Task: estimate the HSE result for the Cl(S) defect in Th2S5 [Pbcn, orthorhombic] (4c site (0, 0.75, 0.25)) (remark: further charges may be stable).
Answer: charge-state transition level (+/3−) referenced to the VBM 2.31 eV and charge-state transition level (+/3−) under the CBM 0.43 eV

Task: estimate the HSE result for the Ir(Al) defect in non-crystalline Al25Hf12.5O62.5 (averaged over sites) (remark: this method failed its lab check; a learned potential made the glass).
Answer: charge-state transition level (2+/+) referenced to the VBM 1.33 eV, charge-state transition level (2+/+) under the CBM 4.40 eV, charge-state transition level (+/0) referenced to the VBM 2.17 eV, charge-state transition level (+/0) under the CBM 3.56 eV, charge-state transition level (0/−) referenced to the VBM 3.44 eV and charge-state transition level (0/−) under the CBM 2.29 eV

Q: What does HSE give for Ti on Nb's site in KNaLaNbO5 [P4/nmm] (remark: further charges may be stable)?
A: The charge-state transition level (+/0) referenced to the VBM is 1.26 eV, the charge-state transition level (+/0) under the CBM is 3.81 eV, the charge-state transition level (0/−) referenced to the VBM is 1.28 eV and the charge-state transition level (0/−) under the CBM is 3.79 eV.

Q: What does HSE give for the Ge(Zr)–Ti(Zr) pair in monoclinic ZrO2?
A: The charge-state transition level (+/0) referenced to the VBM is 0.72 eV, the charge-state transition level (+/0) under the CBM is 4.49 eV, the charge-state transition level (0/2−) referenced to the VBM is 3.71 eV, the charge-state transition level (0/2−) under the CBM is 1.50 eV, the charge-state transition level (2−/3−) referenced to the VBM is 4.07 eV and the charge-state transition level (2−/3−) under the CBM is 1.14 eV.

Q: What does r²SCAN with HSE06 band edges give for the F(O) defect in huntite-type HoAl3B4O12 (9e site (0.85, 0, 0.5)) (remark: 4f levels left out)?
A: The charge-state transition level (+/0) referenced to the VBM is 5.72 eV, the charge-state transition level (+/0) under the CBM is 1.80 eV, the charge-state transition level (0/−) referenced to the VBM is 5.73 eV and the charge-state transition level (0/−) under the CBM is 1.80 eV.

Q: What does HSE give for the As(Si)–B(C) pair in 4H-SiC?
A: The charge-state transition level (+/0) referenced to the VBM is 0.08 eV and the charge-state transition level (+/0) under the CBM is 3.06 eV.

Q: What does DD-RSH-CAM give for the Cl(O) defect in In3P2O8 [I-43d, cubic] (48e site (0.04, 0.38, 0.13))?
A: The charge-state transition level (+/−) referenced to the VBM is 3.72 eV and the charge-state transition level (+/−) under the CBM is 1.98 eV.

Task: estimate the HSE result for the V(P) defect in MgSiP2 [Pna21, orthorhombic] (Wyckoff site 4a, x = 0.1, y = 0.15, z = 0.4) (remark: further charges may be stable).
Answer: charge-state transition level (3+/2+) referenced to the VBM 0.45 eV, charge-state transition level (3+/2+) under the CBM 2.10 eV, charge-state transition level (2+/+) referenced to the VBM 0.53 eV, charge-state transition level (2+/+) under the CBM 2.02 eV, charge-state transition level (+/0) referenced to the VBM 1.14 eV and charge-state transition level (+/0) under the CBM 1.40 eV

Task: estimate the HSE result for the F(S) defect in Cd3TeS2 [Fdd2, orthorhombic] (Wyckoff site 8a, x = 0, y = 0, z = 0.64).
Answer: charge-state transition level (+/0) referenced to the VBM 1.65 eV and charge-state transition level (+/0) under the CBM 0.02 eV

Task: estimate the HSE result for Li on Mg's site in Mg4HgS5 [R3m] (site 3a at 0 0 0) (remark: further charges may be stable).
Answer: charge-state transition level (+/−) referenced to the VBM 0.21 eV and charge-state transition level (+/−) under the CBM 2.07 eV

Task: estimate the HSE result for the Mn(Ga)–Sn(Ga) pair in GaN.
Answer: charge-state transition level (2+/+) referenced to the VBM 0.43 eV, charge-state transition level (2+/+) under the CBM 2.77 eV, charge-state transition level (+/0) referenced to the VBM 1.21 eV and charge-state transition level (+/0) under the CBM 1.99 eV

Task: estimate the r²SCAN with HSE06 band edges result for the H(i) defect in AlGa3O6 [P-1, triclinic].
Answer: charge-state transition level (+/−) referenced to the VBM 4.15 eV and charge-state transition level (+/−) under the CBM 0.48 eV

Task: estimate the HSE result for the Li(i) defect in AuOF [R-3, rhombohedral] (remark: further charges may be stable).
Answer: charge-state transition level (+/0) referenced to the VBM 2.48 eV and charge-state transition level (+/0) under the CBM 0.74 eV

Q: What does r²SCAN give for the F(O) defect in non-crystalline Ge33.33O66.67 (averaged over sites) (remark: the same calculation in HSE06 failed its lab check; a learned potential made the glass)?
A: The charge-state transition level (+/0) referenced to the VBM is 2.96 eV, the charge-state transition level (0/−) referenced to the VBM is 2.73 eV and the charge-state transition level (+/−) referenced to the VBM is 2.85 eV.

Task: estimate the HSE result for the La(Ga) defect in Ga4LaNaS8 [Fddd, orthorhombic] (Wyckoff position 32h (0.09, 0.3, 0.25)).
Answer: charge-state transition level (2+/+) referenced to the VBM 0.40 eV, charge-state transition level (2+/+) under the CBM 2.82 eV, charge-state transition level (+/0) referenced to the VBM 0.62 eV and charge-state transition level (+/0) under the CBM 2.60 eV

Task: estimate the r²SCAN with HSE06 band edges result for the Ho(Ca) defect in Sr6CaHfB6O18 [R-3, rhombohedral] (remark: 4f levels left out).
Answer: charge-state transition level (+/0) referenced to the VBM 5.14 eV and charge-state transition level (+/0) under the CBM 1.33 eV

Q: What does HSE give for the Cl(O) defect in Ag2GeO3 [P212121, orthorhombic] (Wyckoff site 4a, x = 0.15, y = 0.92, z = 0.96) (remark: further charges may be stable)?
A: The charge-state transition level (+/0) referenced to the VBM is 1.23 eV and the charge-state transition level (+/0) under the CBM is 0.09 eV.

Q: What does DD-RSH-CAM give for the H(i) defect in ZnCd2Se3 [Imm2, orthorhombic]?
A: The charge-state transition level (+/−) referenced to the VBM is 2.01 eV and the charge-state transition level (+/−) under the CBM is 0.22 eV.

Task: estimate the r²SCAN+rVV10 with HSE06 band edges result for the In(Ag) defect in In2Ag2Se3S [C2, monoclinic] (remark: further charges may be stable).
Answer: charge-state transition level (2+/+) referenced to the VBM 1.11 eV, charge-state transition level (2+/+) under the CBM 0.05 eV, charge-state transition level (+/0) referenced to the VBM 1.15 eV and charge-state transition level (+/0) under the CBM 0.01 eV

Task: estimate the HSE result for the Sb(Se) defect in Sr2Si2Se5 [P21/c, monoclinic] (4e site (0.09, 0.08, 0.94)).
Answer: charge-state transition level (+/0) referenced to the VBM 1.23 eV, charge-state transition level (+/0) under the CBM 1.62 eV, charge-state transition level (0/−) referenced to the VBM 1.24 eV and charge-state transition level (0/−) under the CBM 1.61 eV

Task: estimate the r²SCAN with HSE06 band edges result for La vacancy in La2OSeF2 [R-3m] (site 6c at 0 0 0.13).
Answer: charge-state transition level (+/2−) referenced to the VBM 0.90 eV, charge-state transition level (+/2−) under the CBM 2.86 eV, charge-state transition level (2−/3−) referenced to the VBM 1.17 eV and charge-state transition level (2−/3−) under the CBM 2.59 eV

Task: estimate the DD-RSH-CAM result for Al on N's site in Ca3Al2N4 [C2/c] (site 8f at 0.12 0.32 0.02).
Answer: charge-state transition level (+/0) referenced to the VBM 2.17 eV, charge-state transition level (+/0) under the CBM 2.32 eV, charge-state transition level (0/−) referenced to the VBM 2.88 eV, charge-state transition level (0/−) under the CBM 1.61 eV, charge-state transition level (−/2−) referenced to the VBM 3.56 eV and charge-state transition level (−/2−) under the CBM 0.93 eV

Q: What does HSE give for the C(O)–Si(Ga) pair in beta-Ga2O3?
A: The charge-state transition level (+/0) referenced to the VBM is 3.01 eV, the charge-state transition level (+/0) under the CBM is 1.17 eV, the charge-state transition level (0/−) referenced to the VBM is 3.59 eV and the charge-state transition level (0/−) under the CBM is 0.60 eV.

Task: estimate the r²SCAN with HSE06 band edges result for the N(O) defect in zircon-type VScO4 (remark: further charges may be stable).
Answer: charge-state transition level (3+/+) referenced to the VBM 1.58 eV and charge-state transition level (3+/+) under the CBM 2.58 eV

Q: What does r²SCAN+rVV10 with HSE06 band edges give for Li on Hg's site in HgCd2Te3 [Cmc21]?
A: The charge-state transition level (0/−) referenced to the VBM is 0.04 eV and the charge-state transition level (0/−) under the CBM is 1.02 eV.

Q: What does HSE give for the V(S) defect in InCdAsS [R3m, rhombohedral]?
A: The charge-state transition level (2+/0) referenced to the VBM is 0.47 eV and the charge-state transition level (2+/0) under the CBM is 0.45 eV.

Task: estimate the HSE result for the N(O) defect in double perovskite TaYSr2O6 (4e site (0.35, 0.23, 0.04)) (remark: further charges may be stable).
Answer: charge-state transition level (3+/2+) referenced to the VBM 1.27 eV, charge-state transition level (3+/2+) under the CBM 4.21 eV, charge-state transition level (2+/0) referenced to the VBM 1.96 eV, charge-state transition level (2+/0) under the CBM 3.51 eV, charge-state transition level (0/−) referenced to the VBM 2.19 eV and charge-state transition level (0/−) under the CBM 3.29 eV

Q: What does r²SCAN give for the C(O) defect in non-crystalline O71.43Ta28.57 (averaged over sites) (remark: the same calculation in HSE06 failed its lab check; a learned potential made the glass)?
A: The charge-state transition level (0/2−) referenced to the VBM is 2.58 eV and the charge-state transition level (2+/2−) referenced to the VBM is 2.57 eV.

Q: What does r²SCAN give for a vacancy of O next to a vacancy of Sc in cubic Sc2O3 [Ia-3]?
A: The charge-state transition level (−/2−) referenced to the VBM is 3.83 eV and the charge-state transition level (2−/3−) referenced to the VBM is 4.62 eV.

Task: estimate the HSE result for the H(i) defect in SnYF7 [P21/c, monoclinic].
Answer: charge-state transition level (+/−) referenced to the VBM 5.81 eV and charge-state transition level (+/−) under the CBM 1.86 eV

Q: What does DD-RSH-CAM give for the S(O) defect in Nb2O5 [P1, triclinic] (Wyckoff site 1a, x = 0.62, y = 0.4, z = 0.85) (remark: further charges may be stable)?
A: The charge-state transition level (4+/2+) referenced to the VBM is 2.54 eV, the charge-state transition level (4+/2+) under the CBM is 1.48 eV, the charge-state transition level (2+/0) referenced to the VBM is 2.80 eV and the charge-state transition level (2+/0) under the CBM is 1.22 eV.

Task: estimate the DD-RSH-CAM result for the Zn(S) defect in ZnY2S4 [Pnma, orthorhombic] (crystallographic site 8d, x/a = 0.17, y/b = 0.52, z/c = 0.25) (remark: further charges may be stable).
Answer: charge-state transition level (4+/2+) referenced to the VBM 1.75 eV, charge-state transition level (4+/2+) under the CBM 2.23 eV, charge-state transition level (2+/0) referenced to the VBM 2.94 eV, charge-state transition level (2+/0) under the CBM 1.03 eV, charge-state transition level (0/−) referenced to the VBM 3.76 eV and charge-state transition level (0/−) under the CBM 0.21 eV